Calculated properties

revTPSS gives rock-salt LuS a cell volume (8 atoms) of 152.9 Å³ and a volume per atom of 19.12 Å³. vdW-DF3-opt2 predicts that B1 PbS has a unit cell volume of 211.0 Å³ and a number of formula units Z of 4. r2SCAN+D4 predicts that Ag3AuS2 (No. 155) has a cell volume (hexagonal axes, 18 atoms) of 420.4 Å³. r2SCAN0 gives n = 2 Ruddlesden–Popper Sr3Ti2O7 a unit cell volume of 304.1 Å³ and a number of atoms in the cell of 24.